Calculated properties

Q: What does PBE give for TlSmS2 in R-3m?
A: The cell volume (hexagonal axes) is 332.8 Å³ and the number of formula units Z is 3.

Q: What does SevenNet-0 (machine-learned potential) give for Ga6AlP2As5 in R3m?
A: The cell volume (hexagonal axes, 42 atoms) is 960.1 Å³.

Task: estimate the BEEF-vdW result for chalcopyrite MgSiP₂.
Answer: cell volume 338.1 Å³ and number of atoms in the cell 16

Task: estimate the r²SCAN+U result for monoclinic Ti₁₃PtO₂₈ in C2.
Answer: cell volume (Z = 2) 968.5 Å³ and volume per atom 11.53 Å³